We ran r²SCAN with spin–orbit coupling on Ag$_{2}$AlF$_{5}$ [Immm] and found that its energy separation of the spin-split valence bands is 0.00 meV, its k-linear spin-splitting coefficient of the valence band is 0.00 eV Å, its energy separation of the spin-split conduction bands is 0.00 meV and its conduction-band spin-splitting coefficient α is 0.00 eV Å.